compound, space group, case, method, result
Ba2Sr3Sb4, P21/c, "(010) surface, ending in Ba over Sr, from the bulk band edges", DFT-HSE06, E_vac − E_CBM 2.0 eV
Ge(SeO3)2, "P21/c, #14", "Se 3d core electrons, reference: 2H-NbSe2, in space group 194", DFT-r2SCAN, binding energy below the valence band edge 56.62 eV; core-electron binding energy shift (ΔCEBE) 3.52 eV; initial-state contribution to the core-level shift 1.62 eV; final-state part of the XPS binding energy shift 1.90 eV
(110) ZnIn2SnSb4 surface, "I-42m, #121", "top layer ZnSnSb2, then Sb, from the bulk band edges", r²SCAN+rVV10, surface ionization potential (IP) 4.7 eV
WCu7, "I4/mmm, #139", -, MACE-MPA-0 (machine-learned potential), formation energy per atom 0.3 eV per atom
Mn6GaC, "R-3, #148", -, DFT-r2SCAN, magnetic moment per atom 0.0 Bohr magnetons per atom
LaSnSbO6, P312, -, DFT-HSE06, a 5.336 Å; c-axis length 5.199 Å; volumetric mass density 6.157 g cm⁻³; mean nearest-neighbour (NN) spacing 2.051 Å
BaGa2Ge2O8, P21/c, "Sb on Ge's site, site 4e at 0.44 0.7 0.07", r²SCAN with HSE06 band edges, zero-phonon line (ZPL) for hole capture at q = 0 3.54 eV; Franck–Condon shift for hole capture at charge 0 1.75 eV; mean phonon energy ħω for hole capture at q = 0 52 meV; Huang–Rhys factor (lower bound) for hole capture in the 0 charge state 33.7; emission peak energy for radiative hole capture in charge state 0 1.79 eV
Sr2MnPd3Sb4, "P-4m2, #115", -, DFT-r2SCAN, Vzz at the Sr nucleus 1.66 ×10²¹ V/m²; Sr quadrupolar asymmetry parameter ηQ 0.17; modulus of the strontium nuclear quadrupole coupling e²Qq/h 12.2 MHz; highest Sr NQR frequency 2.03 MHz; Vzz at the Mn nucleus 0.42 ×10²¹ V/m²; Mn quadrupolar asymmetry parameter ηQ 0.00
Mg2Pt3Sn2, "R3m, #160", -, DFT-r2SCAN, V/N 18 Å3/atom
SrCa3Ge2, Pmc21, -, DFT-r2SCAN, highest longitudinal piezoelectric constant e 0.36 C/m2; maximum longitudinal piezoelectric coefficient d33* 6.9 pC/N; largest piezoelectric shear constant d 11.4 pC/N; hydrostatic charge coefficient dh (absolute value) 1.7 pC/N; maximum longitudinal piezoelectric voltage coefficient 29.2 mV m/N; largest electromechanical coupling k_t² 0.7 %
Sc2Fe3Co, P63/mmc, -, r²SCAN with spin–orbit coupling, orbital magnetic moment of scandium with spins along c -0.005 μB; orbital magnetic moment of cobalt with spins along c 0.055 μB; orbital magnetic moment of scandium with spins along the a axis -0.004 μB; orbital magnetic moment of cobalt with spins along the a axis 0.061 μB
Ti5RuFe4, "P4/mmm, #123", -, DFT-r2SCAN, a 2.970 Å; c-axis length 14.82 Å; volumetric mass density 7.161 g cm⁻³; mean nearest-neighbour (NN) spacing 2.564 Å; minimum distance from Ru to its nearest neighbors 2.616 Å; maximum first-shell bond length around ruthenium 2.616 Å
La8As4PS3, "R-3m, #166", -, r²SCAN+rVV10, average Bader volume of La 22.8 Å3; average Bader volume of As 34.3 Å3; average Bader volume of P 32.7 Å3; average Bader volume of S 29.9 Å3
Hf2SnSSe5, "Cm, #8", +3% uniaxial strain along [010], r²SCANh, computed Eg (direct) 1.171 eV
Pd4Cu2Au3, "C2/m, #12", -, DFT-r2SCAN, reflectivity at 450 nm 55 %; reflectivity at 550 nm 60 %; reflectivity at 633 nm 64 %; reflectivity at 650 nm 65 %
Y2VO4(AsO4), "I-4m2, #119", -, r²SCAN+U, K0 139 GPa